SnBe3S3Se (Pmm2) by PET-OMat-S (machine-learned potential) => conventional cell volume 149.7 Å³, number of formula units Z 1